TiPd3 [#139] was studied in r²SCAN+SOC, where its unit-cell volume equals 118.7 Å³ and its number of formula units Z equals 2.
Within HSE06, Cs2SrCdAs2 [#115] is found to have a volume of the unit cell (6 atoms) of 217.2 Å³ and a volume per atom of 36.20 Å³.
Within PBEsol, K2Na2SeTe [#99] is found to have a volume of the conventional unit cell (6 atoms) of 187.4 Å³.
Ni3In2Bi2 [#12] was studied in PET-OMat-S (machine-learned potential), where its cell volume V (14 atoms) equals 274.4 Å³.
Ga4SbBi3 [P-43m] was studied in r2SCAN, where its volume of the conventional unit cell equals 249.7 Å³ and its number of formula units Z equals 1.
Ta4Nb5Rh [#123] was studied in PET-MAD-S 1.6 (machine-learned potential), where its volume of the unit cell equals 176.7 Å³ and its number of atoms in the cell equals 10.
Within revPBE+D3, spinel LiTi2O4 is found to have a cell volume V of 580.7 Å³, a number of formula units Z of 8 and a volume per atom of 10.37 Å³.
MnP-type NiSi [Pnma] was studied in PBE, where its unit-cell volume (Z = 4) equals 97.76 Å³.
LuPdTe [#216] was studied in r2SCAN, where its volume of the unit cell (12 atoms) equals 282.6 Å³.
Zn3Sb2 (trizinc diantimonide) [#224] was studied in PET-OMat-S (machine-learned potential), where its unit cell volume equals 263.4 Å³ and its number of formula units Z equals 2.
Co3Al2Ge2 [#71] was studied in PBEsol, where its conventional cell volume (14 atoms) equals 177.0 Å³.
VWO4 [#113] was studied in r²SCAN+U, where its volume of the unit cell (12 atoms) equals 131.3 Å³ and its volume per atom equals 10.94 Å³.
Within PBE, NdTl2 [#74] is found to have a cell volume V of 353.0 Å³ and a number of atoms in the cell of 12.
Ba2SrSeO6 [Fm-3m] was studied in PBEsol, where its unit cell volume equals 578.0 Å³ and its number of formula units Z equals 4.
Within PET-OMAD-S (machine-learned potential), RuRh [#123] is found to have a volume of the conventional unit cell (2 atoms) of 26.80 Å³ and a volume per atom of 13.40 Å³.
LiNaNb2O6 [#25] was studied in SevenNet-l3i5 (machine-learned potential), where its conventional cell volume (10 atoms) equals 132.2 Å³ and its volume per atom equals 13.22 Å³.
HfSiC2 [P3m1] was studied in PBE, where its unit cell volume (Z = 3) equals 158.9 Å³.
hexagonal diamond Si [P63/mmc] was studied in spline MEAM (force field), where its conventional cell volume equals 80.05 Å³, its number of atoms in the cell equals 4 and its volume per atom equals 20.01 Å³.
PbCdSeTe [R3m] was studied in PBEsol, where its unit cell volume (hexagonal axes) equals 331.4 Å³, its number of atoms in the cell equals 12 and its volume per atom equals 27.61 Å³.
Within r2SCAN, Ta2TiNb12 [I4/m] is found to have a cell volume V (30 atoms) of 538.2 Å³.
Within LAK, Al3N2P [#156] is found to have a unit cell volume (6 atoms) of 80.60 Å³.
CsAlO2 (cesium aluminate) [#227] was studied in r2SCAN, where its volume of the unit cell (Z = 8) equals 536.6 Å³ and its volume per atom equals 16.77 Å³.
CaLa2HfO6 [#146] was studied in SevenNet-l3i5 (machine-learned potential), where its cell volume (hexagonal axes, Z = 3) equals 455.8 Å³.
Within r2SCAN, Pd13B2 [#2] is found to have a volume of the unit cell of 211.8 Å³, a number of atoms in the cell of 15 and a volume per atom of 14.12 Å³.
Al4AsSb3 [#215] was studied in PBE, where its unit cell volume equals 228.9 Å³ and its number of atoms in the cell equals 8.
Mg4In2O6(O2) [#2] was studied in r2SCAN, where its unit-cell volume (Z = 3) equals 463.3 Å³.
Within r²SCAN+rVV10, KOsWO6 [#46] is found to have a volume of the conventional unit cell of 533.5 Å³, a number of formula units Z of 4 and a volume per atom of 14.82 Å³.
BaSrY4O8 [#26] was studied in r2SCAN, where its unit cell volume equals 423.4 Å³, its number of formula units Z equals 2 and its volume per atom equals 15.12 Å³.
Within PBEsol, P3-type NaVS2 is found to have a cell volume (hexagonal axes, 12 atoms) of 211.9 Å³.
Within r²SCAN+rVV10, CdTe (cadmium telluride) is found to have a volume of the conventional unit cell (Z = 4) of 277.1 Å³ and a volume per atom of 34.64 Å³.
InFeVBr6 [#149] was studied in SevenNet-l3i5 (machine-learned potential) (remark: not the ground state), where its volume of the unit cell (Z = 1) equals 275.7 Å³ and its volume per atom equals 30.63 Å³.
Mg2SnSiO6 [#146] was studied in PBEsol, where its unit cell volume (hexagonal axes, 30 atoms) equals 294.8 Å³.